Within PBEsol+D3, hexagonal CsLiSO4 (P63) is found to have a cell volume V of 225.2 Å³, a number of atoms in the cell of 14 and a volume per atom of 16.08 Å³. triclinic Ta2Mo2O11 (P-1) was studied in HSEsol, where its cell volume V equals 405.3 Å³ and its number of atoms in the cell equals 30. MnBPb (P21/m) was studied in PET-OMat-S (machine-learned potential), where its cell volume V (6 atoms) equals 101.0 Å³. Within PBEsol, orthorhombic TiMo2Si6 (C222) is found to have a cell volume V (18 atoms) of 241.1 Å³.